BaCuSi2P3 in P21/m
functional: r2SCAN
hole Fröhlich polaron binding energy: 19 meV
binding energy E_b of the Frohlich electron polaron: 17 meV

Ba2ZnWO6 in Fm-3m
functional: r2SCAN
hole Fröhlich polaron binding energy: 194 meV
binding energy E_b of the Frohlich electron polaron: 228 meV

monoclinic SbB3O6 in C2
functional: r2SCAN
hole Fröhlich polaron binding energy: 357 meV
binding energy E_b of the Frohlich electron polaron: 190 meV

chalcopyrite BeSnP2
functional: r2SCAN
hole Fröhlich polaron binding energy: 8 meV
binding energy E_b of the Frohlich electron polaron: 9 meV